First-principles data

With GGA-PBE, we obtain for BiSr$_{2}$Cs$_{5}$Sb$_{2}$ (space group I4mm) a unit-cell volume of 1021 Å³ and a number of formula units Z of 2.

Calculations on PbSnBaTe$_{3}$ (space group C2/m) with GGA-PBEsol yield a unit cell volume (Z = 4) of 850.3 Å³.

Calculations on Zn$_{2}$Mg$_{3}$Te$_{5}$ (space group I-4m2) with GGA-PBEsol yield a cell volume of 622.6 Å³, a number of formula units Z of 2 and a volume per atom of 31.13 Å³.

With r2SCAN+rVV10, we obtain for rock-salt RbCl (space group Fm-3m) a conventional cell volume (8 atoms) of 281.2 Å³ and a volume per atom of 35.15 Å³.

With r²SCAN, we obtain for CaAgZnIn (space group F-43m) a unit cell volume (Z = 4) of 333.6 Å³ and a volume per atom of 20.85 Å³.

Calculations on ScK$_{2}$H$_{5}$ (space group P4/mmm) with DFT-LDA yield a cell volume of 140.1 Å³ and a number of atoms in the cell of 8.

Calculations on InHfS$_{2}$ (space group R-3m) with MACE-MPA-0 (machine-learned potential) yield a volume of the conventional unit cell (hexagonal axes) of 317.6 Å³ and a number of formula units Z of 3.

With r2SCAN+U, we obtain for CoLa$_{4}$LiO$_{8}$ (space group Cmmm) a conventional cell volume of 364.8 Å³, a number of atoms in the cell of 28 and a volume per atom of 13.03 Å³.

With PET-OMat-S (machine-learned potential), we obtain for PtTi$_{3}$Si$_{4}$ (space group Pm) a unit cell volume of 119.8 Å³, a number of formula units Z of 1 and a volume per atom of 14.98 Å³.

With GGA-PBEsol, we obtain for WCo (space group Pmma) a volume of the unit cell of 50.80 Å³ and a number of formula units Z of 2.

Calculations on Mg5Ni6Al (space group Immm) with r2SCAN+rVV10 yield a volume of the unit cell (24 atoms) of 317.0 Å³ and a volume per atom of 13.21 Å³.

With GGA-PBEsol, we obtain for CdTl$_{2}$GeTe$_{4}$ (space group I-42m) a conventional cell volume of 486.8 Å³ and a number of formula units Z of 2.

With r²SCAN, we obtain for Tc$_{16}$Zr$_{4}$MgSc$_{3}$ (space group P3m1) a cell volume of 403.2 Å³ and a number of atoms in the cell of 24.

Calculations on PbCoNb (space group F-43m) with MS2 yield a unit cell volume of 214.3 Å³ and a number of atoms in the cell of 12.

With r²SCAN, we obtain for Al$_{2}$Cu$_{2}$TeS$_{3}$ (space group C2) a unit cell volume of 325.0 Å³ and a number of formula units Z of 2.

With rev-vdW-DF2, we obtain for WReS$_{2}$Se$_{2}$ (space group Pm) a volume of the conventional unit cell of 231.2 Å³ and a number of formula units Z of 2.